Task: estimate the DFT-r2SCAN result for monoclinic titanium dioxide [C2].
Answer: total spin moment 0.00 μB/formula unit

Task: estimate the r2SCAN+U result for BaVF4 [Cmc21].
Answer: magnetic moment 0.00 μB per formula unit

Q: What does optB86b-vdW give for cubic Laves phase Ir2Gd?
A: The total spin moment is 7.0 μB per formula unit.

Task: estimate the DFT-r2SCAN result for trigonal SrMgMnN2 (strontium magnesium manganese nitride) [P-3m1].
Answer: magnetic moment 0.00 μB/formula unit

Q: What does r2SCAN+rVV10 give for hexagonal NbPb7S2 (niobium lead sulfide) [P-6m2]?
A: The total magnetic moment per formula unit is 0.00 μB.

Q: What does r2SCAN+U give for SrFeSi2O6 [C2/c]?
A: The total spin moment per formula unit is 0.00 μB.

Q: What does DFT-r2SCAN give for orthorhombic PbY2WO7 (lead yttrium tungsten oxide) [Cmcm]?
A: The total spin moment is 0.00 μB per formula unit.

Task: estimate the DFT-PBE result for VMoCo2Si2 [P-4m2].
Answer: magnetic moment per formula unit 0.15 μB

Task: estimate the DFT-r2SCAN result for La2MnAl3 [R-3m].
Answer: net moment 3.83 μB/formula unit

Q: What does DFT-r2SCAN give for tetragonal GaNiMn2?
A: The total magnetic moment is 0.45 μB per formula unit.

Task: estimate the r2SCAN+rVV10 result for hexagonal intermetallic MnAl6Pb2 [P-62m] (remark: another spin order may be lower).
Answer: total magnetic moment 1.01 μB per formula unit

Q: What does DFT-r2SCAN give for trigonal ZrSi2O6 [P-31m]?
A: The total magnetic moment is 0.00 μB per formula unit.

Q: What does DFT (LDA) give for cubic CdSc2O4 (cadmium scandium oxide) [Fd-3m]?
A: The net magnetic moment per formula unit is 0.00 μB.

Q: What does DFT-r2SCAN give for monoclinic GaV3O9 (gallium vanadium oxide) [C2/c]?
A: The total spin moment is 0.00 μB/formula unit.

Task: estimate the DFT-PBE result for LaLuO3 [Pnma].
Answer: magnetic moment 0.00 μB/formula unit

Task: estimate the DFT-PBEsol result for rhombohedral Li4TaRh3O8 (lithium tantalum rhodium oxide) [R-3m] (remark: another spin order may be lower).
Answer: net moment 2.00 μB per formula unit